| Formula | Method | Remark | Result |
|---|---|---|---|
| hexagonal CdS (11-20)/CaIr2P2 (10-10) interface | r2SCAN+rVV10 | - | work of separation 1.29 J/m²; shortest distance across 2.36 Å; interface dipole 1.54 eV |
| Ce (111) on a TiSi2 (111) (C54 structure) substrate | r2SCAN+rVV10 | this method failed its lab check | work of separation 2.90 J/m²; work of adhesion (at most twice the metal's surface energy) 2.87 J/m²; contact angle 0 degrees |